{"compound": "Br₃FRu", "space_group": "P2/c", "method": "r²SCAN+rVV10", "energy above hull [meV/atom]": 117, "cohesive energy [eV/atom]": 3.06, "states at Fermi level [per eV per atom]": 0.35, "unenhanced Sommerfeld coefficient [mJ/(mol K²)]": 4.10, "density [g/cm³]": 4.07}